## MnGeO4 (space group P2/c)
r2SCAN, quasi-harmonic to first order, at constant pressure, with the electrons' part, if any results
r2SCAN-calculated heat capacity Cp at 300 K: 103.2 J/(mol K)

## InSCl (space group Pmmn, no. 59)
r2SCAN+rVV10, quasi-harmonic to first order, at constant pressure, with the electrons' part, if any results
r2SCAN-calculated heat capacity Cp at 300 K: 70.5 J/(mol K)